Computed values

Calculations on BaGa2Te4 in I422 with r2SCAN+rVV10, from the elastic constants yield a polycrystalline longitudinal sound velocity of 3.01 km s⁻¹, a polycrystalline transverse sound velocity of 1.75 km s⁻¹ and a Debye characteristic temperature from elastic data of 177 K.